Calculations on Sr5Sn2P6 (Pbam) with r²SCAN+rVV10 yield a highest phonon frequency of 336 cm-1, a highest longitudinal phonon frequency at gamma of 336 cm-1, a mean phonon frequency of 170 cm-1, a Debye temperature of the mean phonon frequency of 326 K, a widest phonon gap of 15 cm-1 and a zero point energy of 31.6 meV/atom.

Calculations on Zr5TaN6 (C2/m) with r2SCAN yield a density of 8.47 g/cm³, an energy above competing phases of 72 meV/atom, a cohesive energy of 7.21 eV/atom and a states at Fermi level of 0.35 per eV per atom.